Calculated properties

Task: estimate the DFT (r2SCAN) result for InCu2La [Fm-3m, No. 225].
Answer: volume of the unit cell 321.6 Å³, number of atoms in the cell 16 and volume per atom 20.10 Å³

Q: What does optB86b-vdW give for Li2IrMg [P4/mmm, No. 123]?
A: The volume of the unit cell (Z = 1) is 59.40 Å³.

Q: What does DFT-PBEsol give for CsYCdSe3 [Cmcm]?
A: The volume of the unit cell (Z = 4) is 733.4 Å³.

Q: What does hybrid DFT (HSE06) give for cubic scandium trifluoride?
A: The volume of the unit cell (Z = 1) is 65.65 Å³.

Q: What does r²SCAN+rVV10 give for Ba9Sb2Te6 [P-31m]?
A: The volume of the unit cell (17 atoms) is 790.2 Å³ and the volume per atom is 46.48 Å³.

Q: What does LAK give for cubic mercuric telluride [F-43m, No. 216]?
A: The volume of the unit cell (Z = 4) is 303.5 Å³.

Task: estimate the DFT-PBEsol result for BaMgAg [I4/mmm].
Answer: volume of the unit cell 362.0 Å³ and number of atoms in the cell 12

Q: What does DFT-PBEsol give for B2 MnNi?
A: The volume of the unit cell is 23.59 Å³, the number of atoms in the cell is 2 and the volume per atom is 11.80 Å³.

Task: estimate the DFT (LDA) result for PdZr2Si2 [Immm, No. 71].
Answer: volume of the unit cell (Z = 2) 163.0 Å³ and volume per atom 16.30 Å³

Q: What does WC give for AlGaN2 [Pmmn, No. 59]?
A: The volume of the unit cell is 71.30 Å³ and the number of formula units Z is 2.

Task: estimate the DFT-PBE result for YBO3 (yttrium orthoborate) [P2_1/c, No. 14].
Answer: volume of the unit cell 215.2 Å³ and number of atoms in the cell 20

Task: estimate the SCAN result for CdMgO2 [Pmmn, No. 59].
Answer: volume of the unit cell 89.73 Å³, number of formula units Z 2 and volume per atom 11.22 Å³

Task: estimate the rev-vdW-DF2 result for NbCrAs2Cl2 [P-6m2, No. 187].
Answer: volume of the unit cell (12 atoms) 226.6 Å³ and volume per atom 18.88 Å³

Task: estimate the DFT (r2SCAN) result for AgAsP2S6 [P2_1, No. 4].
Answer: volume of the unit cell 460.8 Å³ and number of atoms in the cell 20

Q: What does DFT-PBEsol give for vacancy-ordered double perovskite cesium hexachlorostannate(IV) [Fm-3m, No. 225]?
A: The volume of the unit cell (Z = 4) is 1108 Å³.

Task: estimate the LC-ωPBE result for PdV2SrSe8 [P-3, No. 147].
Answer: volume of the unit cell (12 atoms) 289.2 Å³

Q: What does DFT (r2SCAN) give for MnRe4V3 [Im-3m, No. 229]?
A: The volume of the unit cell (16 atoms) is 219.8 Å³.

Q: What does r²SCAN+rVV10 give for C4H8AsOPS2 [P-1, No. 2]?
A: The volume of the unit cell (34 atoms) is 381.8 Å³.

Q: What does DFT (r2SCAN) give for Al17La2 [R-3m, No. 166]?
A: The volume of the unit cell (hexagonal axes) is 1047 Å³ and the number of formula units Z is 3.

Task: estimate the r²SCAN+SOC result for CuTiZr [P4/nmm, No. 129].
Answer: volume of the unit cell 102.9 Å³ and number of formula units Z 2

Task: estimate the MACE-MPA-0 (machine-learned potential) result for LiZn2Mn3O8 [R3m].
Answer: volume of the unit cell (hexagonal axes, 42 atoms) 451.7 Å³ and volume per atom 10.75 Å³

Q: What does SevenNet-l3i5 (machine-learned potential) give for Sn4Au3 [R-3m, No. 166]?
A: The volume of the unit cell (hexagonal axes) is 525.8 Å³ and the number of atoms in the cell is 21.

Q: What does BEEF-vdW give for Ti7Ge [Pm-3]?
A: The volume of the unit cell (8 atoms) is 134.1 Å³ and the volume per atom is 16.76 Å³.

Q: What does hybrid DFT (HSE06) give for Sn2Mg2P3As [C2, No. 5]?
A: The volume of the unit cell is 409.2 Å³ and the number of formula units Z is 2.